At the diffusion Monte Carlo on cohesion (with LDA's fixed nodes) level, α-ZrNI (Pmmn) shows a cohesive energy E_coh from diffusion quantum Monte Carlo of 5.697 eV atom⁻¹.
According to diffusion Monte Carlo on cohesion (with LDA's fixed nodes), monoclinic As1 Br1 Te1 (C2/m) has a cohesive energy E_coh from diffusion quantum Monte Carlo of 2.415 eV atom⁻¹.
At the diffusion Monte Carlo on cohesion (with LDA's fixed nodes) level, baryte (BaSO4) shows a cohesive energy E_coh from diffusion quantum Monte Carlo of 5.09 eV atom⁻¹. Experimentally, BaSO4 (Pnma) has a cohesive energy of 2929 kJ/mol (298 K, standard enthalpy of atomisation).